r²SCAN predicts that cubic KCu₃V₄O₁₂ (Im-3, no. 204) has a volume of 10 Å³/atom.